First-principles data

Crystal	Symmetry	Case	Functional	Result
CaCuP2O7	P-1	-	DFT-HSE06	calculated direct gap E$_g$^dir 4.19 eV
tetragonal NbV$_3$O$_4$(AsO$_4$)$_4$	P4	temperature: 300	r2SCAN+rVV10	κ$_L$ along the highest-κ direction at 300 K (r2SCAN, BTE) 8.88 W/(m K); average LTC at 300 K excluding isotope scattering, from r2SCAN Boltzmann transport calculations 7.02 W/(m K); four-phonon contribution to the total scattering rate of heat-carrying phonons at 300 K (BTE, r2SCAN) 4.9 %; MFP below which phonons contribute 50% of κ$_{lat}$ at 300 K (r²SCAN, BTE) 48.5 nm; r2SCAN-BTE κ$_l$ ∥ a at 300 K 8.88 W/(m K); lattice thermal cond. κ$_{latt}$ ∥ b (T = 300 K, r2SCAN, Boltzmann eq.) 8.88 W/(m K)
tetragonal MnPtNi$_2$	P4/mmm	-	DFT-r2SCAN	average volume per atom 12.5 Å3/atom
cubic NiMnTe	F$\bar{4}$3m	-	DFT-r2SCAN	magnitude of the spin contribution to the nickel magnetic moment in the presence of SOC 0.53 Bohr magnetons; magnitude of the spin contribution to the manganese magnetic moment in the presence of SOC 4.12 Bohr magnetons; net spin magnetisation including spin-orbit coupling 4.99 μB per formula unit